DFT results

Crystal	Space group	Method	Result
ZnHgTe₂	P3m1	LDA	unit cell volume 246.7 Å³; number of formula units Z 2; volume per atom 30.84 Å³
GaCo₅Zr₂B₂	P4/mbm	r2SCAN	unit-cell volume 229.8 Å³; number of formula units Z 2